crystal, symmetry, method, electron m* (∥ a) [m_0], electron effective mass along b [m_0], effective mass of electrons along the crystallographic c axis [m_0]
InHS, "C2/m, monoclinic", r2SCAN+rVV10, 0.26, 0.26, 1.1